Within r2SCAN+U, Ni2FeV3(PO4)6 [P1] is found to have a Pugh's ratio B/G of 2.58, a speed of sound (longitudinal) of 8.06 km/s, a transverse sound velocity of 4.07 km/s, a Debye-averaged speed of sound of 4.57 km/s, a T_Debye of 597 K and a minimum lattice thermal conductivity κ_min of 1.7 W/(m K).
Within r2SCAN+U, Cu2NiO3 [P-1] is found to have a calculated smallest direct gap of 0.59 eV.
SrPdAl5 [P4/mmm] was studied in DFT (r2SCAN), where its reflectance at 450 nm equals 60 %, its reflectance at 550 nm equals 64 %, its reflectance at 633 nm equals 63 % and its reflectance at 650 nm equals 62 %.
Within DFT (r2SCAN), MgSc2ZrO6 [R3] is found to have an arithmetic mean of the Voigt and Reuss shear moduli of 82.90 GPa, a modulus of elasticity (Hill average) of 214.5 GPa, a single-crystal elastic constant C11 of 310.0 GPa, a single-crystal elastic constant C12 of 145.9 GPa and a single-crystal elastic constant C13 of 103.8 GPa.
Within r2SCAN+rVV10, Na3PaCl7 [Cm] is found to have a mean Bader charge on sodium atoms of 0.89 e, a mean Bader charge on protactinium atoms of 2.52 e and a mean Bader charge on chlorine atoms of -0.74 e.
Within DFT (r2SCAN), Ca2PtAg [P21/m] is found to have a (ρλ)_max (worst transport axis) of 31.0 ×10⁻¹⁶ Ω m².
Within hybrid DFT (HSE06), K2NaOCl [Amm2] is found to have a calculated smallest direct gap of 2.73 eV and a calculated band gap in the presence of spin-orbit coupling of 2.73 eV.
HfTa2Nb5 [P4/mmm] (NM calculation) was studied in DFT (r2SCAN), where its calculated band gap equals 0.00 eV.
Within r2SCAN+SOC, KBa4Sb3O [I4/mcm] (remark: The undoped crystal's own electrons and holes change the coefficient by 10 μV/K or more up to 10¹⁸ per cm³ at 900 K, and the second set's often at heavier doping and lower temperature too. Those values hang on the gap, and on giving electrons and holes the same relaxation time. r2SCAN usually makes a gap too narrow. HSE06 gives these bands a gap of 1.59 eV) is found to have an intrinsic σ/τ at 600 K of 0.00013 ×10¹⁸ per Ω m s and an intrinsic σ/τ at 900 K of 0.011 ×10¹⁸ per Ω m s.
PuF4 [Fmmm] was studied in hybrid DFT (HSE06), where its calculated band gap equals 3.91 eV.
SrZnIn2 [Cmcm] was studied in DFT (r2SCAN), where its partial DOS of Sr 4d states at EF per eV and Sr atom equals 0.39, its partial DOS of Zn 3d states at EF per eV and Zn atom equals 0.008, its partial DOS of In 5s states at EF per eV and In atom equals 0.071 and its partial DOS of In 5p states at EF per eV and In atom equals 0.30.
Within N12, Al3As2P [Imm2] is found to have a lowest optical phonon frequency at Γ (imaginary shown as negative) of 97.60 1/cm.
Within DFT (r2SCAN), SrLaPdGe2 [C2/m] is found to have an average volume of strontium atoms by Bader partitioning of 20.1 Å3, an average volume of lanthanum atoms by Bader partitioning of 23.4 Å3, an average volume of palladium atoms by Bader partitioning of 24.8 Å3 and an average volume of germanium atoms by Bader partitioning of 28.2 Å3.
Within r2SCAN+rVV10, CrPSe3 [Pnma] is found to have an energy above the hull (EAH) of 58 meV atom⁻¹, a cohesion energy of 3.49 eV per atom and a ρ of 4.75 g/cm³.
NdAsS [Pnma] was studied in DFT (r2SCAN), where its shear modulus μ equals 53.7 GPa, its Young's modulus E equals 132 GPa, its negative ratio of transverse to axial strain equals 0.23, its ρ equals 6.11 g/cm³, its bulk modulus B equals 82.5 GPa and its A^U equals 0.37.
Within DFT (LDA), a Ga atom occupying a Cu lattice site (GaCu) in stannite Cu2ZnGeSe4 [I-42m] (sublattice concentration 1/8) (remark: doubtful: it includes the strain energy of another functional's geometry) is found to have a substitution energy E_sub of 0.56 eV.
Ca2Pd2Al [Fdd2] was studied in DFT (r2SCAN), where its Fermi-level density of states equals 0.45 per eV per atom.
EuNi2As2 [I4/mmm] was studied in DFT (r2SCAN), where its avg. on-site spring constant k of Eu equals 89 N/m, its avg. on-site spring constant k of Ni equals 91 N/m and its avg. on-site spring constant k of As equals 143 N/m.
LaMgIn4O8 [R3m] was studied in DFT (r2SCAN), where its hyperbolic bandwidth equals 0.00 eV and its avg. Im ε_inter for λ from 800 to 2500 nm equals 1.2.
Within r2SCAN+rVV10, Cs2MoS4 [Pnma] is found to have a Pugh's ratio B/G of 1.86, a speed of sound (longitudinal) of 2.87 km/s, a transverse sound velocity of 1.61 km/s, a Debye-averaged speed of sound of 1.79 km/s, a T_Debye of 167 K and a minimum lattice thermal conductivity κ_min of 0.33 W/(m K).
Within r2SCAN+U, V2SiO4 [Fd-3m] is found to have a root-mean-square displacement of V along one axis at 0 K of 0.038 Å, a root-mean-square displacement of Si along one axis at 0 K of 0.038 Å and a root-mean-square displacement of O along one axis at 0 K of 0.050 Å.
Zr2TiVS8 [P-3m1] was studied in PBEsol+DMFT, where its long-time d-shell moment in the paramagnet (maximum over sites) equals 0.924 Bohr magnetons, its max. d-shell μ_inst equals 1.897 Bohr magnetons and its quasiparticle mass renormalisation equals 1.839.
Within revTPSS, Hf3BC2 [Cmcm] is found to have an average volume per atom of 12.6 A^3/atom.
an YMoO4(11-1) slab [C2/c] (terminated by a half layer of O, with Mo beneath, from the bulk band edges) was studied in r2SCAN+U, where its surface electron affinity χ equals 5.63 eV.